1. ScNb$_{2}$O$_{6}$ in P2$_{1}$/c: DFT (r2SCAN) cell volume 213.7 Å³, number of atoms in the cell 18